According to r2SCAN+rVV10, CsNb₂RuTe₆ (space group P2₁/m) has a theoretical density of 5.80 g/cc, a cohesive energy (E_coh) of 4.21 eV atom⁻¹ and a D(EF) of 0.38 per eV per atom.

According to DFT-r2SCAN, Ca₃GdSi₈ (space group P-4m2) has a theoretical density of 3.42 g/cc, an E_hull (compound itself excluded from the hull) of 22 meV atom⁻¹, a cohesive energy (E_coh) of 4.42 eV atom⁻¹ and a D(EF) of 0.25 per eV per atom.

According to DFT-PBE, O₅SbU (space group Pmma) has a theoretical density of 7.26 g/cc, an E_hull (compound itself excluded from the hull) of 134 meV atom⁻¹, a cohesive energy (E_coh) of 5.69 eV atom⁻¹ and a D(EF) of 0.46 per eV per atom.

At the DFT-r2SCAN level, Cs₄MgO₄Zn (space group I222) shows a theoretical density of 4.98 g/cc and a cohesive energy (E_coh) of 3.33 eV atom⁻¹.

At the DFT-PBEsol level, Li₂MoO₄·H₂O (space group P2₁) shows a theoretical density of 2.62 g/cc.

According to DFT-r2SCAN, Ca2PbIrO6 (space group P21) has a theoretical density of 7.19 g/cc, an E_hull (compound itself excluded from the hull) of 24 meV atom⁻¹ and a cohesive energy (E_coh) of 5.06 eV atom⁻¹.

According to DFT-r2SCAN, FeNi₃ (space group P6₃/mmc) has a theoretical density of 8.90 g/cc, an E_hull (compound itself excluded from the hull) of 21 meV atom⁻¹, a cohesive energy (E_coh) of 4.76 eV atom⁻¹ and a D(EF) of 0.65 per eV per atom.

At the r2SCAN+rVV10 level, Rb2HfSe3 (space group C2/m) shows a theoretical density of 5.38 g/cc, an E_hull (compound itself excluded from the hull) of 43 meV atom⁻¹ and a cohesive energy (E_coh) of 4.27 eV atom⁻¹.

At the r2SCAN+U level, Co₃CuO₄ (space group Cmce) shows a theoretical density of 6.54 g/cc and an E_hull (compound itself excluded from the hull) of 49 meV atom⁻¹.

According to r2SCAN+U, F₂₇Ti₇ (space group P1) has a theoretical density of 2.55 g/cc and an E_hull (compound itself excluded from the hull) of 22 meV atom⁻¹.

According to DFT-r2SCAN, AgCoF₆Na₂ (space group P2₁/c) has a theoretical density of 4.37 g/cc and a cohesive energy (E_coh) of 3.84 eV atom⁻¹.

At the DFT-r2SCAN level, lanthanum orthoniobate (LaNbO₄) (space group I4₁/amd) shows a theoretical density of 4.96 g/cc, an E_hull (compound itself excluded from the hull) of 77 meV atom⁻¹ and a cohesive energy (E_coh) of 6.97 eV atom⁻¹. When LaNbO4 (monoclinic, C2/c) is measured, the density is 5.906 g/cm³ (powder, X-ray density, XRD unit cell).

According to r2SCAN+rVV10, Cs₂PbSe₂ (space group Ibam) has a theoretical density of 4.94 g/cc, an E_hull (compound itself excluded from the hull) of 48 meV atom⁻¹ and a cohesive energy (E_coh) of 3.07 eV atom⁻¹.

According to r2SCAN+rVV10, LuO₂Tl (space group R-3m) has a theoretical density of 10.38 g/cc and a cohesive energy (E_coh) of 5.82 eV atom⁻¹.

At the DFT-r2SCAN level, La3MnO3NTe (space group P4/nmm) shows a theoretical density of 6.26 g/cc, an E_hull (compound itself excluded from the hull) of 61 meV atom⁻¹, a cohesive energy (E_coh) of 6.08 eV atom⁻¹ and a D(EF) of 0.05 per eV per atom.

According to r2SCAN+rVV10, LiPbSb₂ (space group P4/nmm) has a theoretical density of 7.29 g/cc, a cohesive energy (E_coh) of 2.75 eV atom⁻¹ and a D(EF) of 0.386 per eV per atom.

At the r2SCAN+rVV10 level, Br₄Cu₃Rb (space group P2) shows a theoretical density of 4.54 g/cc, an E_hull (compound itself excluded from the hull) of 32 meV atom⁻¹ and a cohesive energy (E_coh) of 3.13 eV atom⁻¹.

According to DFT-r2SCAN, Ba₂Cd₂In₆Rh₉ (space group R-3m) has a theoretical density of 9.46 g/cc, a cohesive energy (E_coh) of 4.07 eV atom⁻¹ and a D(EF) of 0.51 per eV per atom.

According to DFT-PBE, Ta4IrB4 (space group C2/m) has a theoretical density of 15.02 g/cc, an E_hull (compound itself excluded from the hull) of 34 meV atom⁻¹, a cohesive energy (E_coh) of 7.96 eV atom⁻¹ and a D(EF) of 0.29 per eV per atom.

According to r2SCAN+rVV10, BaUO4 (space group P21/c) has a theoretical density of 7.44 g/cc, an E_hull (compound itself excluded from the hull) of 56 meV atom⁻¹ and a cohesive energy (E_coh) of 6.69 eV atom⁻¹. As measured, BaUO4 (orthorhombic, Pbcm) has a density of 7.56 g/cm³ (298 K).

According to DFT-r2SCAN, Bi₂MoO₆ (space group Cmce) has a theoretical density of 8.41 g/cc, an E_hull (compound itself excluded from the hull) of 59 meV atom⁻¹ and a cohesive energy (E_coh) of 4.71 eV atom⁻¹. Measurements on Bi2MoO6 (koechlinite, Pca21) find a density of 8.281 g/cm³ (X-ray density).

According to DFT-r2SCAN, AuIn₂ (space group Fm-3m) has a theoretical density of 9.99 g/cc, an E_hull (compound itself excluded from the hull) of -60 meV atom⁻¹, a cohesive energy (E_coh) of 3.05 eV atom⁻¹ and a D(EF) of 0.33 per eV per atom. When it is measured, the density is 10.3 g/cm³.

At the r2SCAN+U level, FeTaV2O8 (space group Cm) shows a theoretical density of 5.28 g/cc.

According to DFT-r2SCAN, bismuth fluoride (BiF₃) (space group Ama2) has a theoretical density of 7.87 g/cc, an E_hull (compound itself excluded from the hull) of 26 meV atom⁻¹ and a cohesive energy (E_coh) of 3.82 eV atom⁻¹. Experiment gives BiF3 (phase not stated) a density of 8.3 g/cm³ and a cohesive energy of 3.47 eV per atom (heats of formation).

According to DFT-r2SCAN, ScMn6Ga4Ge2 (space group P6/mmm) has a theoretical density of 6.67 g/cc, a cohesive energy (E_coh) of 3.50 eV atom⁻¹ and a D(EF) of 0.408 per eV per atom.

According to r2SCAN+rVV10, NiBi2 (space group Cmcm) has a theoretical density of 10.66 g/cc, an E_hull (compound itself excluded from the hull) of 75 meV atom⁻¹, a cohesive energy (E_coh) of 3.26 eV atom⁻¹ and a D(EF) of 0.52 per eV per atom.

At the DFT-r2SCAN level, thallium bismuth ditelluride (TlBiTe₂) (space group R-3m) shows a theoretical density of 7.78 g/cc, an E_hull (compound itself excluded from the hull) of -40 meV atom⁻¹ and a cohesive energy (E_coh) of 2.58 eV atom⁻¹. As measured, it has a density of 8.06 g/cm³.

At the r2SCAN+rVV10 level, ThP2 (space group P21/m) shows a theoretical density of 7.36 g/cc, a cohesive energy (E_coh) of 5.72 eV atom⁻¹ and a D(EF) of 0.186 per eV per atom.

According to r2SCAN+rVV10, AlKTe₂ (space group I4/mcm) has a theoretical density of 4.21 g/cc and a cohesive energy (E_coh) of 3.37 eV atom⁻¹.

At the DFT-PBE level, BaSm2PtO5 (space group P4/mbm) shows a theoretical density of 8.77 g/cc and an E_hull (compound itself excluded from the hull) of 5 meV atom⁻¹.

According to DFT-PBE, EuO₃V (space group Pm-3m) has a theoretical density of 7.29 g/cc, an E_hull (compound itself excluded from the hull) of 7 meV atom⁻¹, a cohesive energy (E_coh) of 6.10 eV atom⁻¹ and a D(EF) of 0.93 per eV per atom.

According to DFT-r2SCAN, CaAlIrO5 (space group C2/c) has a theoretical density of 5.86 g/cc, an E_hull (compound itself excluded from the hull) of 34 meV atom⁻¹ and a cohesive energy (E_coh) of 5.61 eV atom⁻¹.